Within r²SCAN, intermetallic Ca5Pt3 (P6_3/mcm) is found to have a density of electronic states at εF of 0.27 per eV per atom.

Ru2GaSn (Fm-3m) was studied in r²SCAN, where its density of electronic states at εF equals 0.31 per eV per atom.

Within r²SCAN, PdP3 (Im-3) is found to have a density of electronic states at εF of 0.48 per eV per atom.

Within r²SCAN, the neodymium iron silicide NdFe2Si2 (I4/mmm) is found to have a density of electronic states at εF of 0.28 per eV per atom.

NSe3Ti3 (P2_1/m) was studied in r²SCAN, where its density of electronic states at εF equals 0.36 per eV per atom.

intermetallic YNiRhGa2 (I-4m2) was studied in r²SCAN, where its density of electronic states at εF equals 0.46 per eV per atom.

Within r²SCAN, Sr6AuZn2 (C2/m) is found to have a density of electronic states at εF of 0.78 per eV per atom.

GeV4Se8 (Imm2) was studied in r²SCAN, where its density of electronic states at εF equals 0.39 per eV per atom.

Within r²SCAN, NbMo8 (I4/mmm) is found to have a density of electronic states at εF of 0.45 per eV per atom.

Mg6Cu6Zn (P6/mmm) was studied in r²SCAN, where its density of electronic states at εF equals 0.30 per eV per atom.

intermetallic Ba3Sr2Al5Sn (P-6m2) was studied in r²SCAN, where its density of electronic states at εF equals 0.32 per eV per atom.

Ba4Ag5Au2 (P2/m) was studied in r²SCAN, where its density of electronic states at εF equals 0.24 per eV per atom.